Computed values

Crystal & Space group & Case & Functional & Result \\
\hline
monoclinic VSrF5(010) slab & No. 14 & outermost layer half a layer of F, subsurface F & r2SCAN+U & offset of occupied surface levels above the VB edge 0.66 eV; scalar surface stress ½ Tr f (positive if tensile) 0.8 N/m \\
Ba3Sb4 & Fdd2 & (100) surface, ending in 2 Sb over 3 Ba & r2SCAN+rVV10 & offset of occupied surface levels above the VB edge 0.34 eV; scalar surface stress ½ Tr f (positive if tensile) -0.6 N/m \\
rhombohedral IrSc6O12(11-20) slab & No. 148 & outermost layer Sc, subsurface O & r²SCAN & offset of occupied surface levels above the VB edge 0.18 eV; scalar surface stress ½ Tr f (positive if tensile) 0.4 N/m \\
orthorhombic NbBiO4(121) slab & No. 52 & outermost layer O, subsurface O and 2 O & r²SCAN & offset of occupied surface levels above the VB edge 0.23 eV; lowest empty surface level below the bottom of the conduction band 0.10 eV; scalar surface stress ½ Tr f (positive if tensile) 1.0 N/m \\